YHfNi₂ intermetallic (space group P4/mmm, No. 123) was studied in PBEsol+DMFT, where its electronic heat capacity coefficient γ equals 10.232 mJ/(mol K²).

Within PBEsol+DMFT, Ti₂ZrNi intermetallic (space group P4/mmm, No. 123) is found to have an electronic heat capacity coefficient γ of 10.276 mJ/(mol K²).

Within PBEsol+DMFT, Hf6CrSn2 (space group P-62m) is found to have an electronic heat capacity coefficient γ of 21.861 mJ/(mol K²).

Within PBEsol+DMFT, WC-type molybdenum monocarbide (MoC) (sheared by +5.4% between the [0001] and [112̄0] axes) is found to have an electronic heat capacity coefficient γ of 1.090 mJ/(mol K²). In the lab, unstrained MoC (phase not stated) shows a Sommerfeld coefficient of 4.4 mJ/(mol K²) (nearly stoichiometric, composition closest to 1:1).

Within PBEsol+DMFT, HfNbCS (space group P6₃mc, No. 186) is found to have an electronic heat capacity coefficient γ of 3.616 mJ/(mol K²).

Within PBEsol+DMFT, CoTeI (space group Pmmn, No. 59) (+2.4% strain applied along the [100] axis) is found to have an electronic heat capacity coefficient γ of 3.831 mJ/(mol K²).

Co₂PdNi₂ intermetallic (space group C2/m, No. 12) was studied in PBEsol+DMFT, where its electronic heat capacity coefficient γ equals 95.60 mJ/(mol K²).

BaVNiP2 (space group I-4m2) was studied in PBEsol+DMFT, where its electronic heat capacity coefficient γ equals 30.815 mJ/(mol K²).

Within PBEsol+DMFT, a two-dimensional (2D) nanosheet of zirconium vanadium sulfide Zr₃VS₈ (space group R3̄m, No. 166) (N = 2 layers) is found to have an electronic heat capacity coefficient γ of 44.82 mJ/(mol K²).

ZnNi₅ intermetallic (space group Cmmm, No. 65) (-1.5% strain applied along the [100] axis) was studied in PBEsol+DMFT, where its electronic heat capacity coefficient γ equals 62.88 mJ/(mol K²).

V₃Pt₅ intermetallic (space group Cmmm, No. 65) was studied in PBEsol+DMFT, where its electronic heat capacity coefficient γ equals 26.744 mJ/(mol K²).

Within PBEsol+DMFT, YRhAl₅ intermetallic (space group P4/mmm, No. 123) is found to have an electronic heat capacity coefficient γ of 4.228 mJ/(mol K²).

Ti₂Cu₃Al intermetallic (space group Cmmm, No. 65) was studied in PBEsol+DMFT, where its electronic heat capacity coefficient γ equals 24.954 mJ/(mol K²).

Within PBEsol+DMFT, Nb2Al3 (space group P4/m) (on the lattice of Zr2Al3) is found to have an electronic heat capacity coefficient γ of 9.090 mJ/(mol K²).

Ti₃AuIn₂ intermetallic (space group P4/mmm, No. 123) (lattice parameters set to Sc₃AuIn₂ values) was studied in PBEsol+DMFT, where its electronic heat capacity coefficient γ equals 28.710 mJ/(mol K²).

the gadolinium cobalt lead silicide GdCoPbSi₂ (space group Fmm2, No. 42) was studied in PBEsol+DMFT, where its electronic heat capacity coefficient γ equals 3.805 mJ/(mol K²).

Within PBEsol+DMFT, V₂Pd₅Pt intermetallic (space group I4/mmm, No. 139) is found to have an electronic heat capacity coefficient γ of 119.44 mJ/(mol K²).

Within PBEsol+DMFT, the chromium vanadium molybdenum nitride CrV₂MoN₄ (space group P3̄m1, No. 164) ((0001) in-plane biaxial strain of +2%, no out-of-plane cell relaxation) is found to have an electronic heat capacity coefficient γ of 12.488 mJ/(mol K²).

Within PBEsol+DMFT, W₃NbC₂N₂ (space group Pmm2, No. 25) is found to have an electronic heat capacity coefficient γ of 5.384 mJ/(mol K²).

Within PBEsol+DMFT, B11 TiAg is found to have an electronic heat capacity coefficient γ of 1.936 mJ/(mol K²).

the scandium titanium nitride ScTi₃N₄ (space group Cmmm, No. 65) was studied in PBEsol+DMFT, where its electronic heat capacity coefficient γ equals 8.264 mJ/(mol K²).

WCo₇ intermetallic (space group Fm3̄m, No. 225) ((001) biaxial strain, ε = +2%) was studied in PBEsol+DMFT, where its electronic heat capacity coefficient γ equals 74.624 mJ/(mol K²).

Within PBEsol+DMFT, Cr3Fe2Ir4 (space group Immm) (remark: not the ground state) is found to have an electronic heat capacity coefficient γ of 98.28 mJ/(mol K²).

Within PBEsol+DMFT, ScNbBi intermetallic (space group I4/mmm, No. 139) is found to have an electronic heat capacity coefficient γ of 5.139 mJ/(mol K²).

Within PBEsol+DMFT, Mo₅Ni₆Al intermetallic (space group Immm, No. 71) (lattice parameters set to Fe₅Ni₆Al values) is found to have an electronic heat capacity coefficient γ of 28.61 mJ/(mol K²).

D022 VPt₃ (space group I4/mmm, No. 139) ((100) biaxial strain, ε = +0.75%) was studied in PBEsol+DMFT, where its electronic heat capacity coefficient γ equals 17.648 mJ/(mol K²).

Within PBEsol+DMFT, MgLa₂FeSe₃S₃ (space group R3, No. 146) is found to have an electronic heat capacity coefficient γ of 69.84 mJ/(mol K²).

C11b molybdenum digermanide (MoGe2) (+0.8% strain applied along the [110] axis) was studied in PBEsol+DMFT, where its electronic heat capacity coefficient γ equals 1.218 mJ/(mol K²).

Within PBEsol+DMFT, the (100) face of cobalt palladium phosphide CoPdP (space group P4/nmm, No. 129) (film thickness 3.6 Å) is found to have an electronic heat capacity coefficient γ of 4.263 mJ/(mol K²).

NiGeP₃ (space group Cc, No. 9) was studied in PBEsol+DMFT, where its electronic heat capacity coefficient γ equals 3.910 mJ/(mol K²).

The (110) face of VMoFe₂ intermetallic (space group P4/mmm, No. 123) (film thickness 7.7 Å) was studied in PBEsol+DMFT, where its electronic heat capacity coefficient γ equals 14.540 mJ/(mol K²).

Within PBEsol+DMFT, TiPd₃Au₂ intermetallic (space group Cmmm, No. 65) is found to have an electronic heat capacity coefficient γ of 8.160 mJ/(mol K²).